Calculated properties

1. Y$_{2}$Ga$_{3}$Si$_{2}$ (yttrium gallium silicide) (C2/m): r²SCAN (remark: metallic, and in good metals electrons carry most of the heat) bulk over shear modulus 1.41, longitudinal sound speed 5.39 km/s, transverse sound speed 3.25 km/s, mean sound speed 3.60 km/s, Debye temperature 400 K, minimum lattice thermal conductivity 0.92 W/(m K)
2. cuprite Cu$_{2}$O(110) covered by orthorhombic FeSe$_{2}$(010): r2SCAN+rVV10 work of separation 0.981 J/m², shortest distance across 2.24 Å, interface dipole 0.489 eV
3. Zr$_{6}$MnFe intermetallic (Amm2): r2SCAN + SOC spin magnetisation 0.24 T
4. SrPdO$_{3}$ (strontium palladium oxide) (Pnma): r²SCAN energy above hull 43 meV/atom, cohesive energy 4.47 eV/atom, density 6.50 g/cm³
5. IrPtSn$_{4}$ intermetallic (P4/mmm): PBEsol volume 21.7 Å³/atom
6. NiCoMnSe$_{3}$ (nickel cobalt manganese selenide) (P2$_{1}$/m): r2SCAN+rVV10 mean Bader charge (Ni) 0.24 e, mean Bader charge (Co) 0.50 e, mean Bader charge (Mn) 1.02 e, mean Bader charge (Se) -0.59 e
7. SrMnSnSb (Cmcm): PBEsol volume 25.9 Å³/atom
8. Co$_{3}$Ru$_{2}$Cu$_{2}$ intermetallic (C2/m): MACE-MPA-0 (machine-learned potential) bulk modulus 189 GPa